Computed values

Calculations on LiOsAl₂ (P4/mmm, No. 123) with DFT (PBEsol) yield a ρ_calc of 7.50 g/cm3 and a DOS at E_F of 0.23 per eV per atom. With DFT (PBE), we obtain for sodium manganese dioxide (P2₁/c, No. 14) a ρ_calc of 4.18 g/cm3, a formation energy ΔE_cp relative to the most competing phases of 50 meV atom⁻¹ and a cohesive energy E_c of 4.48 eV per atom. Measurements on NaMnO2 (β, Pmmn) find a density of 4.2 g/cm³. With r²SCAN+rVV10, we obtain for MgNiBr₆ (Pnn2, No. 34) a ρ_calc of 4.53 g/cm3, a formation energy ΔE_cp relative to the most competing phases of 130 meV atom⁻¹ and a cohesive energy E_c of 2.72 eV per atom. With DFT (PBEsol), we obtain for Ba₄Mn₂Nb₂O₁₁ (I4/mmm, No. 139) a ρ_calc of 6.31 g/cm3. Calculations on alpha-Cu3V2O8 (P-1) with r2SCAN meta-GGA yield a ρ_calc of 4.50 g/cm3. In experiments on it, the density is 4.5 g/cm³ (mcbirneyite, calculated from X-ray cell). With r2SCAN meta-GGA, we obtain for IrSbTe (Pca2₁, No. 29) a ρ_calc of 10.94 g/cm3, a formation energy ΔE_cp relative to the most competing phases of -93 meV atom⁻¹ and a cohesive energy E_c of 4.46 eV per atom. In experiments on IrSbTe (pyrite type, P213), the density is 11.2 g/cm³ (298 K, ordered, X-ray density). Calculations on BaNiP (P6̄m2, No. 187) with r2SCAN meta-GGA yield a ρ_calc of 5.70 g/cm3, a formation energy ΔE_cp relative to the most competing phases of 160 meV atom⁻¹, a cohesive energy E_c of 4.21 eV per atom and a DOS at E_F of 0.71 per eV per atom. With r2SCAN meta-GGA, we obtain for strontium lutetium oxide (Cmcm, No. 63) a ρ_calc of 8.39 g/cm3, a formation energy ΔE_cp relative to the most competing phases of 33 meV atom⁻¹ and a cohesive energy E_c of 6.68 eV per atom.